DFT results

CrMnCl6 in #5 / r2SCAN+U+rVV10 / electron mass within layers: 16 m_e / electron density of states mass: 9.5 m_e / effective density of conduction states at 300 K: 7.3e+20 per cm³ / distance to the next conduction band of its spin: 1.73 eV / hole mass: 3.6 m_e / hole mass within layers: 4.0 m_e
crystalline Pd3Mo on amorphous Al2O3 / r²SCAN (remark: a learned potential made the glass; this method failed its lab check) / effective work function: 4.897 eV
Bi2Ba2O5 in #14, (100) face / band alignment (HSE06, as a correction to r2SCAN+rVV10) / margin for making hydrogen at pH 7 by HSE06: 1.60 eV / margin for making oxygen at pH 7 by HSE06: 0.06 eV / limiting margin for splitting neutral water by HSE06 at the most stable face: 0.06 eV
Cr2AlScO6 in #146 / HSE / calculated least direct gap: 4.44 eV